- Ir2Te (P63/mmc): HISS softest optical mode frequency at q = 0 (negative if unstable) 47.32 cm⁻¹
- CaLaAuSe3 (Cmcm, orthorhombic): r2SCAN+rVV10 unsigned quadrupole coupling constant (QCC) of La 10.3 MHz, highest La NQR frequency 2.18 MHz
- Y2MnSnO6 (R3, rhombohedral): r2SCAN+U energy above the ground-state hull 59 meV/atom, mass per unit volume 5.66 g/cm^3, formation enthalpy with spin-orbit coupling -2.942 eV/atom
- Ba2PI (P-3m1, trigonal): DFT (r2SCAN) atomic volume 40.5 Å³/atom